First-principles data

Within DFT (r2SCAN), BiSc2O2 (bismuth scandium oxide) (I4/mmm) is found to have an E_hull of 22 meV atom⁻¹, an energy of cohesion of 5.98 eV/atom, a density of states at the Fermi energy of 0.11 per eV per atom, an unrenormalised electronic heat capacity coefficient of 1.30 mJ/(mol K²), a ρ_calc of 6.42 g/cc and a formation energy per atom including spin-orbit coupling of -2.767 eV/atom.

the Pd-Pt-Au compound PdPtAu14 (Amm2) was studied in DFT (r2SCAN), where its E_hull equals 16 meV atom⁻¹, its energy of cohesion equals 3.61 eV/atom, its density of states at the Fermi energy equals 0.30 per eV per atom, its unrenormalised electronic heat capacity coefficient equals 11.2 mJ/(mol K²), its ρ_calc equals 18.43 g/cc and its formation energy per atom including spin-orbit coupling equals -0.010 eV/atom.

the W-Cr-Ni compound WCrNi6 (Pmm2) (uniaxial [010] strain of -2%) was studied in PBEsol+DMFT, where its Sommerfeld coefficient γ equals 27.712 mJ/(mol K²).

Within DFT (r2SCAN), the V-Mo-Cr compound V3Mo2Cr2 (C2/m) is found to have an E_hull of 87 meV atom⁻¹, an energy of cohesion of 4.61 eV/atom, a density of states at the Fermi energy of 0.78 per eV per atom, an unrenormalised electronic heat capacity coefficient of 12.81 mJ/(mol K²) and a ρ_calc of 7.74 g/cc.